Calculations on Ta2MgN3 (P63/mcm, no. 193) with r2SCAN yield an energy width of the hyperbolic regime of 0.00 eV, a CIELAB chroma of 3, a perceptual lightness L* of 72, a redness (a*) of 2, a CIE b* of 2 and a solar absorptance of a flat surface of 58 %.
Calculations on La4Bi2O (I4/mmm) with r2SCAN+rVV10 yield an energy width of the hyperbolic regime of 0.00 eV, a CIELAB chroma of 3, a perceptual lightness L* of 66, a redness (a*) of 1, a CIE b* of 3 and a plasma energy (minimum over polarisation directions) of 2.05 eV.
Calculations on 1T-PdS2 (P-3m1) with r2SCAN yield an energy width of the hyperbolic regime of 0.00 eV, a CIELAB chroma of 3, a perceptual lightness L* of 84, a redness (a*) of -2, a CIE b* of -3 and a plasma energy (minimum over polarisation directions) of 2.83 eV.